DFT results

[DFT (r2SCAN)] Bi0.5Gd0.5VO4 [I4_1/amd, tetragonal], random solid solution: formation enthalpy = -2.68 eV/atom
[DFT (r2SCAN)] BaBiAsO6 [P312]: bulk modulus B0 = 95 GPa